Calculated properties

Ca$_2$Au$_3$Si (R$\bar{3}$m) by MACE-MPA-0 (machine-learned potential) → unit cell volume (hexagonal axes, Z = 3) 369.8 Å³
KNCO (R3m) by DFT (PBEsol) → unit cell volume (hexagonal axes, 12 atoms) 236.9 Å³, volume per atom 19.75 Å³
ordered W$_{0.75}$Mo$_{0.25}$S$_2$ (P$\bar{6}$m2) by rVV10 → unit cell volume (12 atoms) 223.1 Å³
HgZnSe$_2$ (P3m1) by PET-MAD-S 1.6 (machine-learned potential) → unit cell volume 104.4 Å³, number of formula units Z 1, volume per atom 26.09 Å³